Formula; Space group; Functional; Result
ScPd4Al3; R-3m, #166; r2SCAN; "⟨q_Bader⟩(Sc) 1.64 e; ⟨q_Bader⟩(Pd) -1.62 e; ⟨q_Bader⟩(Al) 1.61 e"
LaPt6B2; P6/mmm, #191; r2SCAN; "⟨q_Bader⟩(La) 1.76 e; ⟨q_Bader⟩(Pt) -0.46 e; ⟨q_Bader⟩(B) 0.49 e"
Zr3CTe; Cmcm, #63; r2SCAN; "⟨q_Bader⟩(Zr) 1.28 e; ⟨q_Bader⟩(C) -2.25 e; ⟨q_Bader⟩(Te) -1.60 e"
Lu2CoGa8; P4/mmm; r2SCAN; "⟨q_Bader⟩(Lu) 1.43 e; ⟨q_Bader⟩(Co) -0.57 e; ⟨q_Bader⟩(Ga) -0.29 e"